Compound; Space group; experiment; Functional; Result
pyrite-type SiAs2; Pa-3; SiAs2 (Pbam): density 4.3 g/cm³; DFT-r2SCAN; "energy above hull 146 meV/atom; cohesive energy 3.44 eV/atom; states at Fermi level 0.15 per eV per atom; unenhanced Sommerfeld coefficient 1.05 mJ/(mol K²); density 5.32 g/cm³"
Al23Ni6Yb4; C2/m, #12; -; DFT-r2SCAN; "energy above hull 0.0 meV/atom; cohesive energy 4.10 eV/atom; states at Fermi level 0.31 per eV per atom; unenhanced Sommerfeld coefficient 23.8 mJ/(mol K²); density 5.22 g/cm³; formation energy with spin-orbit coupling -0.510 eV/atom"
Pt4Ni5; C2/m, #12; -; DFT-r2SCAN; "energy above hull 31 meV/atom; cohesive energy 5.20 eV/atom; states at Fermi level 1.05 per eV per atom; unenhanced Sommerfeld coefficient 22.14 mJ/(mol K²); density 15.35 g/cm³; formation energy with spin-orbit coupling -0.087 eV/atom"
Zr4V4Ni3Ru; Amm2; -; DFT-r2SCAN; "energy above hull 60 meV/atom; cohesive energy 5.44 eV/atom; states at Fermi level 0.78 per eV per atom; unenhanced Sommerfeld coefficient 22.1 mJ/(mol K²); density 7.53 g/cm³"